| Formula | Space group | Method | Result |
|---|---|---|---|
| L12 NbZn3 | Pm-3m | PBEsol | cell volume (Z = 1) 58.44 Å³ |
| phosphonitrile chloride | Pna21 | rev-vdW-DF2 | conventional cell volume 698.2 Å³; number of atoms in the cell 32 |
| AgCuZn4 | C2/m | r2SCAN | volume of the conventional unit cell 167.8 Å³; number of formula units Z 2 |
| Ba6Te3SeS2 | C2/m | r2SCAN+rVV10 | volume of the conventional unit cell 916.6 Å³; number of formula units Z 2 |
| MnCuZn6 | P4/mmm | PBEsol | volume of the unit cell (8 atoms) 105.4 Å³; volume per atom 13.18 Å³ |
| In2GeTe | I-42d | HSE06 | unit cell volume (Z = 4) 524.2 Å³ |
| Cu2HgSnSe4 | Amm2 | PBEsol | volume of the conventional unit cell 389.9 Å³; number of atoms in the cell 16; volume per atom 24.37 Å³ |
| Al7As5Sb2 | R3m | PBEsol | cell volume V (hexagonal axes) 1036 Å³; number of formula units Z 3 |
| Hf2TaS5Se | Cm | PBE+D3(BJ) | unit-cell volume (Z = 2) 375.2 Å³; volume per atom 20.84 Å³ |
| michenerite (BiPdTe) | - | r2SCAN+rVV10 | conventional cell volume (Z = 4) 299.2 Å³ |
| Cr3VO8 | Immm | r2SCAN | unit cell volume 229.0 Å³; number of atoms in the cell 24 |
| ordered Sn0.5Ge0.5O2 | P-421m | rigid-ion Morse (force field) | unit cell volume (12 atoms) 127.6 Å³ |
| TiSi2O6 | C222 | PET-MAD-S 1.6 (machine-learned potential) | cell volume V 280.5 Å³; number of atoms in the cell 18 |
| CrRhO3 | R-3 | HSE06 | cell volume (hexagonal axes) 301.2 Å³; number of formula units Z 6 |
| MnP-type nickel monogermanide | - | PBEsol | cell volume 105.0 Å³; number of atoms in the cell 8; volume per atom 13.12 Å³ |
| TaW2CN2 | Amm2 | MACE-MPA-0 (machine-learned potential) | volume of the conventional unit cell (Z = 2) 123.6 Å³ |
| Ni2Ir3Ge3 | Pbam | PBEsol | unit cell volume 216.8 Å³; number of formula units Z 2 |
| OsPt4 | R-3m | MACE-MPA-0 (machine-learned potential) | volume of the conventional unit cell (hexagonal axes, 15 atoms) 230.1 Å³ |
| BaMo2O4 | Imma | r2SCAN | unit cell volume (Z = 4) 403.5 Å³ |
| wurtzite lithium chloride | - | PBE | cell volume V (Z = 2) 84.21 Å³ |
| ordered Hf0.5Zr0.5NbO4 | I-42m | MACE-MPA-0 (machine-learned potential) | unit cell volume (24 atoms) 268.3 Å³ |
| Sn3C5 | P-43m | PBEsol | cell volume V (Z = 1) 102.1 Å³ |
| YCo2Ni2Sn6 | Fmm2 | PBEsol | unit cell volume (44 atoms) 820.5 Å³; volume per atom 18.65 Å³ |
| Ba2MgWSe6 | Fm-3m | PET-MAD-S 1.6 (machine-learned potential) | conventional cell volume (40 atoms) 1061 Å³ |
| Nb6Mo4CoRu | I4/mmm | PBEsol | cell volume V 380.0 Å³; number of atoms in the cell 24 |
| YMnCo4 | F-43m | OFR2 | cell volume 321.8 Å³; number of atoms in the cell 24 |
| cadmium(II) telluride | C2 | bond-order (force field) | unit cell volume 363.6 Å³; number of formula units Z 6; volume per atom 30.30 Å³ |
| dicopper antimonide | P4/nmm | r2SCAN | unit cell volume (Z = 2) 96.84 Å³ |
| Sr2InTaO6 | C2/m | PBE | cell volume (Z = 2) 276.6 Å³; volume per atom 13.83 Å³ |
| Li2GaAlO4 | C2/m | PBE | unit cell volume 139.0 Å³; number of formula units Z 2; volume per atom 8.689 Å³ |
| In4AlAs2NSb2 | Cm | PBEsol | unit cell volume (Z = 2) 511.5 Å³ |
| C5H9NO6S | P-1 | HSE06+D3 | conventional cell volume (Z = 2) 427.0 Å³ |